First-principles data

formula, space group, system, method, remark, result
La₂Ag₆AlGa₃, P6̄m2, on the lattice of Sr2Ag6AlGa3, PET-OMat-S (machine-learned potential), -, lowest optical phonon frequency at Γ (imaginary shown as negative) 46.31 cm-1
HgCN₂, P2₁/c, "+2.4% uniaxial strain along [001], other dimensions held", r2SCAN+rVV10, without LO-TO splitting, maximum zone-center phonon frequency (no LO-TO splitting) 2101 cm-1